SG4 run on CsHSe (space group P21/m) (remark: without LO-TO splitting) finished: top zone-centre optical mode = 2311 cm-1